Q: What does r2SCAN+D3(BJ) give for triclinic ordered InSe$_{0.25}$S$_{0.75}$ (#1)?
A: The volume of the conventional unit cell is 196.6 Å³ and the number of atoms in the cell is 8.

Q: What does DFT-PBEsol give for tetragonal Ti$_{2}$ZrHfS$_{8}$ (#89)?
A: The volume of the conventional unit cell is 227.2 Å³ and the number of atoms in the cell is 12.

Q: What does MACE-MPA-0 (machine-learned potential) give for bromellite (BeO)?
A: The volume of the conventional unit cell (Z = 2) is 28.28 Å³.

Q: What does DFT-PBEsol give for rhombohedral BiSbIn$_{2}$O$_{6}$ (#146)?
A: The volume of the conventional unit cell (hexagonal axes, Z = 3) is 433.0 Å³.

Task: estimate the DFT (r2SCAN) result for trigonal Hg$_{2}$Au$_{2}$AcCs (#164).
Answer: volume of the conventional unit cell (6 atoms) 195.6 Å³ and volume per atom 32.60 Å³

Q: What does MACE-MPA-0 (a learned potential that was trained on PBE), at its own relaxed structure and not DFT's give for Cr3B4 (Immm)?
A: The volume of the conventional unit cell (Z = 2) is 110.9 Å³.

Q: What does r2SCAN+SOC give for orthorhombic Ta$_{4}$Ti$_{2}$ZrHfGe$_{4}$ (#38)?
A: The volume of the conventional unit cell is 426.6 Å³ and the number of atoms in the cell is 24.

Q: What does Stillinger-Weber (force field) give for monoclinic HgZn$_{3}$Cd$_{6}$Se$_{2}$Te$_{8}$ (#6)?
A: The volume of the conventional unit cell (20 atoms) is 617.7 Å³.

Task: estimate the OFR2 result for cubic Pd$_{3}$Si (#221).
Answer: volume of the conventional unit cell (Z = 1) 55.92 Å³ and volume per atom 13.98 Å³

Q: What does PET-OMAD-S (machine-learned potential) give for tetragonal ordered Ge$_{0.5}$Si$_{0.5}$O$_{2}$ (#113)?
A: The volume of the conventional unit cell (12 atoms) is 103.3 Å³ and the volume per atom is 8.612 Å³.

Q: What does DFT (r2SCAN) give for Sr2SnTiO6 (Pmm2)?
A: The volume of the conventional unit cell is 127.7 Å³, the number of formula units Z is 1 and the volume per atom is 12.77 Å³.

Task: estimate the DFT (r2SCAN) result for cubic Ru$_{6}$Ca$_{4}$O$_{19}$ (#197).
Answer: volume of the conventional unit cell (58 atoms) 746.5 Å³